crystal, symmetry, system, functional, position of the defect's donor level below E_CBM [eV], defect acceptor level above the valence band edge [eV], depth ΔE of the deepest defect level from the closer of Ec and Ev [eV], classical capture barrier [eV]
CuAlBr4 (copper(I) tetrabromoaluminate), Pnma, Se(Br), "r²SCAN+rVV10, against HSE06's band edges", 3.34, 1.94, 1.94, 1.95